Simulation summary

* 211 MAX phase AlCTa2: PET-OMat-S (machine-learned potential) unit cell volume (8 atoms) 116.3 Å³
* monoclinic Be2K2O9Si3 (space group #14): r2SCAN meta-GGA unit cell volume 818.6 Å³, number of atoms in the cell 64